Crystal; Space group; Method; Remark; Result
Hg8Cd7PdO16; P-1; hybrid DFT (HSE06); -; unit cell volume (64 atoms) 1052 Å³
AgCuZnSiSe4; I-4; HSE03+SOC; -; "unit cell volume 368.0 Å³; number of atoms in the cell 16"
SiSn; I-4m2; DFT (LDA); -; "unit cell volume 82.33 Å³; number of formula units Z 2"
BiSbSe2Te; R3m; PET-OMAD-S+D3(BJ) (machine-learned potential); -; unit cell volume (hexagonal axes, 15 atoms) 408.2 Å³
Fe3Cu; Pm-3m; DFT (r2SCAN); doubtful; unit cell volume (Z = 1) 47.48 Å³
TaSnS3Se; Pm; optB88-vdW; -; "unit cell volume 144.8 Å³; number of atoms in the cell 6"
PrCuO3; Pnma; r2SCAN+U; -; "unit cell volume 228.6 Å³; number of atoms in the cell 20"
MnAg3; Cmmm; DFT-PBEsol; not the ground state; "unit cell volume 129.3 Å³; number of formula units Z 2"
lonsdaleite (C); P6_3/mmc; DFT-PBEsol; -; "unit cell volume 22.50 Å³; number of atoms in the cell 4"
Si5GeN8; Pm; DFT-PBEsol; -; unit cell volume (14 atoms) 150.8 Å³
Ca2Zn2Ge; C2/m; DFT (r2SCAN); -; "unit cell volume (20 atoms) 457.0 Å³; volume per atom 22.85 Å³"
RbGd2AgS4; Cmcm; r2SCAN+rVV10; -; "unit cell volume (32 atoms) 792.0 Å³; volume per atom 24.75 Å³"
Hf3Si3N8; Pm; PET-MAD-S 1.6 (machine-learned potential); -; "unit cell volume 187.3 Å³; number of atoms in the cell 14"
PbHfN2O8; P-3; DFT-PBEsol; -; "unit cell volume 138.0 Å³; number of formula units Z 1"
MgZn4S3Se2; R3m; OFR2; -; unit cell volume (hexagonal axes, 30 atoms) 630.7 Å³
Cs4Ag3F10; I4/mmm; DFT (r2SCAN); -; "unit cell volume 635.8 Å³; number of formula units Z 2"
Co2AlSi2; P-3m1; optPBE-vdW; -; "unit cell volume 62.53 Å³; number of formula units Z 1"
TiCo6As4; P-6m2; DFT (r2SCAN); -; "unit cell volume 138.6 Å³; number of atoms in the cell 11"
Bi2Sb2TeSe5S2; Cm; r2SCAN+rVV10; -; "unit cell volume 668.9 Å³; number of atoms in the cell 24"
rock salt KH; -; DFT-PBEsol; -; "unit cell volume (Z = 4) 173.4 Å³; volume per atom 21.67 Å³"
Ge2Se3; P2_1/c; r2SCAN+rVV10; -; unit cell volume (Z = 4) 527.2 Å³
Sc2PtPdGa2; P-6m2; DFT (r2SCAN); -; "unit cell volume 102.5 Å³; number of formula units Z 1"
anatase (TiO2); -; DFT (r2SCAN); -; "unit cell volume (Z = 4) 136.8 Å³; volume per atom 11.40 Å³"
Na2LaBiS4; P2/m; hybrid DFT (HSE06); -; "unit cell volume 197.4 Å³; number of formula units Z 1"